Computed values

Within r2SCAN+rVV10, YCI [C2/m] is found to have a barrier to sliding of 0.98 meV/Å² and a barrier to sliding, at the harder gap if there are two of 0.98 meV/Å².
Ba2NdN2 [R-3m] was studied in r2SCAN+rVV10, where its barrier to sliding equals 0.05 meV/Å² and its barrier to sliding, at the harder gap if there are two equals 0.05 meV/Å².